r2SCAN+U+rVV10 predicts that K<sub>5</sub>MnCl<sub>8</sub> (potassium manganese chloride) in Cmmm, No. 65 has a Mn atomic magnetic moment μ(Mn) of 3.80 μB. r²SCAN gives the Pd-In-Ti-Ga compound Pd<sub>6</sub>In<sub>3</sub>Ti<sub>2</sub>Ga in Cmmm, No. 65 a heat of formation of -0.61 eV per atom.